{"formula": "Na3InSb2", "sg": "P21/c", "xc": "r²SCAN+rVV10", "calculated min. direct gap [eV]": 0.82, "calculated E_gap with SO coupling [eV]": 0.54}
{"formula": "YMg4Co", "sg": "Pmma", "xc": "r2SCAN", "bulk modulus K [GPa]": 49}
{"formula": "SrRh₂F₁₁", "sg": "I4/mcm", "case": "(110) surface plane, top layer RhF₄, then F, from the bulk band edges", "xc": "HSE06", "surface ionization energy [eV]": 6.53}
{"formula": "Ti₄C₂BiSb", "sg": "P6̄m2", "xc": "r2SCAN", "N(EF) with SOC [per eV per atom]": 0.70}
{"formula": "Ca₃SF₃", "sg": "R3̄", "xc": "r2SCAN", "electron population outside the atomic regions per formula unit": 0.48}
{"formula": "alpha-Mg₂C₃", "case": "point defect Hᵢ", "xc": "r²SCAN with HSE06 band edges", "N_unpaired (q = +1)": 0.00, "N_unpaired (q = 0)": 1, "N_unpaired (q = -1)": 0.00}
{"formula": "Zn₃GaCr₈S₁₆", "sg": "R3m", "case": "absolute temperature 300 K", "xc": "r2SCAN", "median free path ℓ of the phonons that carry heat [nm]": 190, "median group speed of heat-conducting phonon modes [km s⁻¹]": 3.3, "median heat-carrier lifetime [ps]": 40}
{"formula": "film of sulvanite-type Cu₃VSe₄(100) on PbFCl-type NdSF(001)", "xc": "r²SCAN+rVV10", "smallest cross-interface atomic separation [angstrom]": 2.33}
{"formula": "Mg₈ZnGa₂", "sg": "C2/m", "xc": "r2SCAN", "3d orbital population per Zn atom (occupied states)": 10, "occupied Zn 3d band center relative to the Fermi level [eV]": -7.56, "4s orbital population per Ga atom (occupied states)": 1.7, "occupied Ga 4s band center relative to the Fermi level [eV]": -6.49, "4p orbital population per Ga atom (occupied states)": 3.9, "occupied Ga 4p band center relative to the Fermi level [eV]": -2.52}
{"formula": "ZrIr2Pd", "sg": "P4/mmm", "xc": "r2SCAN", "Pd quadrupolar coupling constant CQ (absolute value) [MHz]": 40.3, "highest pure quadrupole resonance frequency of palladium [MHz]": 12.1}
{"formula": "ZnCl2", "sg": "Pna21", "xc": "r²SCAN+rVV10", "second-order elastic constant C44 [GPa]": 9.9, "second-order elastic constant C55 [GPa]": 6.6, "second-order elastic constant C66 [GPa]": 11.0}
{"formula": "Sr₄CrFeO₆", "sg": "C2/m", "case": "ε = +1.6% along [001], all other strain components zero", "xc": "MACE-MPA-0 (machine-learned potential)", "strain energy [meV atom⁻¹]": 1.469, "σ_uniaxial (tensile > 0) [GPa]": 1.839}
{"formula": "Na₂LuF₆", "sg": "P1", "xc": "r2SCAN", "m*_DOS (electrons) [mₑ]": 18, "effective density of states in the conduction band at 300 K [cm^-3]": 1.9e+21, "energy of the next same-spin conduction band above the lowest conduction band [eV]": 0.03, "hole density-of-states effective mass [mₑ]": 26, "valence band effective density of states Nv at 300 K [cm^-3]": 3.4e+21, "E(VB) − E(VB−1) in the spin channel of the valence-band maximum [eV]": 0.00}
{"formula": "GeAs₂O₇", "sg": "P1̄", "xc": "r2SCAN", "m* of holes at 6° from the a-axis [mₑ]": 3.0, "m*h (9° off [111]) [mₑ]": 7.7, "m*h (10° off [011̄]) [mₑ]": 20}
{"formula": "KAgHF6", "sg": "P1", "xc": "r2SCAN", "magnetization M [μ_B/atom]": 0.00}
{"formula": "ReTc₂N", "sg": "P6̄m2", "xc": "r2SCAN", "principal EFG component Vzz at the Re site [×10²¹ V/m²]": -7.37, "rhenium electric field gradient (EFG) asymmetry parameter": 0.00, "Re quadrupolar coupling constant CQ (absolute value) [MHz]": 346, "highest pure quadrupole resonance frequency of rhenium [MHz]": 104, "principal EFG component Vzz at the Tc site [×10²¹ V/m²]": -4.92, "technetium electric field gradient (EFG) asymmetry parameter": 0.00}